Calculated properties

orthorhombic Y5AlBi2 (#62) by r2SCAN+rVV10 -> main component Vzz of the EFG tensor at Al 1.07 ×10²¹ V/m², ηQ(Al) 0.11, magnitude of the Al quadrupole coupling constant 3.79 MHz, highest pure quadrupole resonance frequency of aluminum 1.13 MHz, main component Vzz of the EFG tensor at Bi 11.3 ×10²¹ V/m², ηQ(Bi) 0.43
wurtzite HgSe by r2SCAN+rVV10 -> main component Vzz of the EFG tensor at Se 0.20 ×10²¹ V/m², ηQ(Se) 0.00